Task: estimate the PBE result for the (112) surface of La2Tl (I4/mmm).
Answer: surface energy σ 0.68 J m⁻²